Simulation summary

Compound & Symmetry & Theory & Conduction-band effective mass [m0] \\
\hline
TaSbO$_4$ & Pnna & r²SCAN & 1.50 \\
Pb2HgZnSe4 & Pm & r²SCAN & 0.48 \\